DFT results

Ni2FeSe4 [No. 12]; optB86b-vdW; total spin moment: 2.05 μB per formula unit
ZnTiO3 [R-3c]; r²SCAN+rVV10; total spin moment: 0.00 μB per formula unit
Co3CdN [Pm-3m]; PBEsol+SOC; total spin moment: 3.11 μB per formula unit
HfCs2O3 [No. 63]; HSE06; total spin moment: 0.00 μB per formula unit
MnCo3Fe4B4 [No. 38]; PBEsol (remark: another spin order may be lower); total spin moment: 10.75 μB per formula unit
Pd3Ti2 [No. 63]; r2SCAN; total spin moment: 0.00 μB per formula unit
In2Pt4WHf3 [No. 65]; r2SCAN; total spin moment: 0.00 μB per formula unit
W5Sb2S11Br2 [P1]; PBE; total spin moment: 0.00 μB per formula unit
CrCuS2 [No. 160]; WC (remark: other calculations of this phase find no net moment); total spin moment: 3.0 μB per formula unit
Ni6Pt6CoMn [No. 8]; r2SCAN (remark: another spin order may be lower); total spin moment: 12.05 μB per formula unit
Ti5Sr4P2O9 [No. 123]; r2SCAN; total spin moment: 0.00 μB per formula unit
BiIn [No. 129]; PBEsol; total spin moment: 0.00 μB per formula unit
K3MgCuBiO6 [C2]; LDA (remark: doubtful: the run may have ended in a false, metastable or unconverged electronic or spin state); total spin moment: 0.00 μB per formula unit
Be2Mn5P [No. 140]; r2SCAN; total spin moment: 9.0 μB per formula unit
Be4P2Te [No. 156]; HSE06; total spin moment: 0.00 μB per formula unit
TaRbSe2 [No. 194]; r²SCAN+rVV10; total spin moment: 0.00 μB per formula unit